Calculated properties

At the r²SCAN+rVV10, with independent particles level, PtSrSb2 (Cmcm) shows a film extinction coefficient at 365 nm of 2.09 and a n (film, λ = 365 nm) of 2.30.

According to r²SCAN with the gap of HSE06, with independent particles, BiMg4CaSrSb3 (P21/m) has a film extinction coefficient at 365 nm of 2.39 and a n (film, λ = 365 nm) of 3.80.

According to r²SCAN+U with the gap of HSE06, with independent particles, Ti2V4O9 (P-3c1) has a film extinction coefficient at 365 nm of 0.29 and a n (film, λ = 365 nm) of 1.65.

According to r²SCAN, with independent particles, Sc5SbSe4 (Immm) has a film extinction coefficient at 365 nm of 1.24 and a n (film, λ = 365 nm) of 2.33.

According to r²SCAN, with independent particles, Nd3PS2 (Immm) has a film extinction coefficient at 365 nm of 0.86 and a n (film, λ = 365 nm) of 2.52.

According to r²SCAN, with independent particles, L21 AlHfCu2 has a film extinction coefficient at 365 nm of 2.08 and a n (film, λ = 365 nm) of 3.25.

At the r²SCAN with the gap of HSE06, with independent particles level, MgTe (F-43m) shows a film extinction coefficient at 365 nm of 0.02 and a n (film, λ = 365 nm) of 2.76.

At the r²SCAN with the gap of HSE06, with independent particles level, Al4Mg2Ca3Si4P2 (C2/m) shows a film extinction coefficient at 365 nm of 2.43 and a n (film, λ = 365 nm) of 3.97.